orthorhombic CaO2 (calcium peroxide) (space group Immm, #71) by PBEsol => volume per atom 12.5 Å³ per atom